{"formula": "LiRh6B", "sg": "R-3", "xc": "r²SCAN", "unit cell volume (hexagonal axes) [Å³]": 308.6, "number of atoms in the cell": 24}
{"formula": "BaCaAg4In2", "sg": "R-3m", "xc": "r²SCAN", "cell volume (hexagonal axes) [Å³]": 625.0, "number of formula units Z": 3, "volume per atom [Å³]": 26.04}